Simulation summary

At the r²SCAN+D3(BJ) level, GaKGeS4 in I-4, no. 82 shows a unit cell volume of 352.5 Å³ and a number of formula units Z of 2.